Computed values

r2SCAN run on Al₃AgLa (space group I4mm) finished: unscreened plasma energy of the conduction electrons = 4.04 eV, lowest unscreened intraband plasma energy over electric-field directions = 3.60 eV, lowest plasmon energy = 12.99 eV, localized surface plasmon resonance quality factor −ε1/ε2 at 633 nm = 0.14, αs (opaque sample) = 40 %, daylight transmission at 10 nm thickness = 20 %
r2SCAN run on Tm(SeO3)F (space group P21/c) finished: vibrational free energy F_vib at T = 50 K = 62 meV/atom, vibrational free energy F_vib at T = 100 K = 60 meV/atom, vibrational free energy F_vib at T = 200 K = 49 meV/atom, vibrational free energy F_vib at T = 298 K = 30 meV/atom, vibrational free energy F_vib at T = 600 K = -65 meV/atom, vibrational free energy F_vib at T = 1000 K = -247 meV/atom